Calculated properties

Compound & Symmetry & Theory & Average nearest-neighbor distance at the 6-coordinate Y site [angstrom] \\
\hline
Y5S6 & C2/m & r2SCAN & 2.755 \\